DFT results

platinum atom replacing gold at the interface between Au(001) and the beta-Ga₂O₃(100) substrate, 2.83×10¹⁴ cm⁻² by HSE (remark: an idealized interface; the same calculation in r2SCAN failed its lab check on Si and Ge) -> interfacial segregation energy (Au bulk reference) 0.07 eV, electron Schottky barrier height shift, doped minus undoped -0.02 eV
Bi substituting for Si at the TiSi(101)/Si(001) interface, 1.69×10¹⁴ cm⁻² by HSE (remark: a nearly equal site gives another shift; an idealized interface; the same calculation in r2SCAN failed its lab check) -> interfacial segregation energy (Si bulk reference) -0.82 eV, ΔE_seg (TiSi bulk → interface) -2.14 eV, partitioning energy (bulk TiSi minus bulk Si) 1.32 eV, electron Schottky barrier height shift, doped minus undoped -0.35 eV
Se substituting for As at the Au(001)/GaAs(001) interface, 1.56×10¹⁴ cm⁻² by HSE (remark: the reference site may not be converged; a lone dopant may differ; an idealized interface; the same calculation in r2SCAN failed its lab check on Si and Ge) -> ΔE_seg (GaAs bulk → interface) -1.01 eV
Te substituting for Si at the Ti₅Si₃(0001)/Si(111) interface, 0.65×10¹⁴ cm⁻² by r²SCAN (remark: another sort of site lies lower; the contact is strongly strained; the reference site may not be converged; an idealized interface; this method failed its lab check) -> interfacial segregation energy (Si bulk reference) -2.04 eV, ΔE_seg (Ti₅Si₃ bulk → interface) -0.49 eV
Y₃Si₅(0001)/Si(111) interface with interstitial Cl, 1.3×10¹⁴ cm⁻² by r²SCAN (remark: another sort of site lies lower; a lone dopant may differ; an idealized interface; this method failed its lab check) -> interfacial segregation energy (Si bulk reference) -3.01 eV, ΔE_seg (Y₃Si₅ bulk → interface) -0.93 eV, partitioning energy (bulk Y₃Si₅ minus bulk Si) -2.07 eV, electron Schottky barrier height shift, doped minus undoped 0.04 eV
C substituting for Si at the WSi₂(110)/Si(001) interface, 0.56×10¹⁴ cm⁻² by r²SCAN (remark: another sort of site lies lower; an idealized interface; this method failed its lab check) -> interfacial segregation energy (Si bulk reference) -0.74 eV, ΔE_seg (WSi₂ bulk → interface) -2.97 eV, electron Schottky barrier height shift, doped minus undoped -0.01 eV
S substituting for Si at the Y₃Si₅(0001)/Si(111) interface, 1.3×10¹⁴ cm⁻² by HSE (remark: a lone dopant may differ; an idealized interface; the same calculation in r2SCAN failed its lab check) -> interfacial segregation energy (Si bulk reference) -2.78 eV, ΔE_seg (Y₃Si₅ bulk → interface) 0.06 eV, partitioning energy (bulk Y₃Si₅ minus bulk Si) -2.85 eV, electron Schottky barrier height shift, doped minus undoped -0.03 eV
SiO₂/Si(001) abrupt interface with Ge substituted for Si, 1.69×10¹⁴ cm⁻² by r²SCAN (remark: an idealized interface; this method failed its lab check) -> interfacial segregation energy (Si bulk reference) -0.06 eV, electron potential energy step due to the dopant, SiO₂ side minus Si side -0.02 eV